{"formula": "Zr2WO7", "sg": "P21/c", "xc": "r2SCAN+rVV10", "volume of the conventional unit cell [Å³]": 479.6, "number of formula units Z": 4, "volume per atom [Å³]": 11.99}
{"formula": "MgCuP (magnesium copper phosphide)", "sg": "P6_3mc", "xc": "DFT-LDA", "volume of the conventional unit cell [Å³]": 85.36, "number of atoms in the cell": 6}
{"formula": "AlGa3As2N2", "sg": "Fmm2", "xc": "PET-OMat-S (machine-learned potential)", "volume of the conventional unit cell (32 atoms) [Å³]": 539.6}
{"formula": "NaBiO2 (sodium bismuth oxide)", "sg": "C2/c", "xc": "r²SCAN", "volume of the conventional unit cell (16 atoms) [Å³]": 248.2}
{"formula": "ErYO2(SeO4)", "sg": "I4_1/a", "xc": "r2SCAN+rVV10", "volume of the conventional unit cell [Å³]": 882.7, "number of formula units Z": 8}
{"formula": "La4SnGeTe2", "sg": "P2/m", "xc": "r2SCAN+rVV10", "volume of the conventional unit cell [Å³]": 270.3, "number of atoms in the cell": 8}
{"formula": "InAl3As4 (indium aluminum arsenide)", "sg": "P3m1", "xc": "SOGGA", "volume of the conventional unit cell [Å³]": 191.7, "number of atoms in the cell": 8}
{"formula": "AlPS4 (aluminum thiophosphate)", "sg": "I-4", "xc": "r2SCAN+D4", "volume of the conventional unit cell (Z = 2) [Å³]": 264.7}
{"formula": "Rb2CoO3", "sg": "Cmcm", "xc": "r2SCAN+U", "volume of the conventional unit cell (Z = 4) [Å³]": 477.6}
{"formula": "Rh-Ir-Zn compound Rh6Ir2Zn", "sg": "C2/m", "xc": "r²SCAN", "volume of the conventional unit cell (18 atoms) [Å³]": 248.2}
{"formula": "zinc-blende ZnS", "sg": "F-43m", "xc": "SevenNet-l3i5 (machine-learned potential)", "volume of the conventional unit cell (Z = 4) [Å³]": 161.9}
{"formula": "Nb-Ru compound NbRu", "sg": "P-6m2", "xc": "MACE-MPA-0 (machine-learned potential)", "volume of the conventional unit cell [Å³]": 32.01, "number of atoms in the cell": 2}
{"formula": "SnSi5 (tin silicide)", "sg": "Cm", "xc": "GGA-PBE", "volume of the conventional unit cell (12 atoms) [Å³]": 271.2}
{"formula": "Ca-Sc-Au compound CaSc3Au4", "sg": "R-3m", "xc": "r²SCAN", "volume of the conventional unit cell (hexagonal axes) [Å³]": 487.2, "number of atoms in the cell": 24}
{"formula": "ZrPtSSe3", "sg": "Pm", "xc": "rVV10", "volume of the conventional unit cell (6 atoms) [Å³]": 138.6}
{"formula": "Hf8C2N3", "sg": "C2/m", "xc": "r²SCAN", "volume of the conventional unit cell [Å³]": 378.8, "number of formula units Z": 2}
{"formula": "Gd3TlC (gadolinium thallium carbide)", "sg": "Pm-3m", "xc": "r²SCAN", "volume of the conventional unit cell (Z = 1) [Å³]": 123.0, "volume per atom [Å³]": 24.61}
{"formula": "delafossite CuFeO2", "sg": "R-3m", "xc": "r2SCAN+U", "volume of the conventional unit cell (hexagonal axes, 12 atoms) [Å³]": 137.0}
{"formula": "Al3InO4 (aluminum indium oxide)", "sg": "Amm2", "xc": "r²SCAN", "volume of the conventional unit cell [Å³]": 223.7, "number of formula units Z": 2}
{"formula": "Y4N2STe2", "sg": "C2/m", "xc": "GGA-PBEsol", "volume of the conventional unit cell [Å³]": 420.3, "number of formula units Z": 2}
{"formula": "Zn2MoO4(SeO3)", "sg": "P21", "xc": "r2SCAN+D4", "volume of the conventional unit cell (Z = 2) [Å³]": 299.9}
{"formula": "K7NaCa8Bi8Cl48", "sg": "P-3", "xc": "HSEsol", "volume of the conventional unit cell [Å³]": 2272, "number of atoms in the cell": 72}
{"formula": "KEu2Ta3O10 (potassium europium tantalum oxide)", "sg": "P4/mmm", "xc": "r²SCAN", "volume of the conventional unit cell (16 atoms) [Å³]": 232.8}
{"formula": "rock-salt MnTe", "sg": "Fm-3m", "xc": "GGA-PBE", "remark": "not the ground state", "volume of the conventional unit cell (8 atoms) [Å³]": 189.2, "volume per atom [Å³]": 23.65}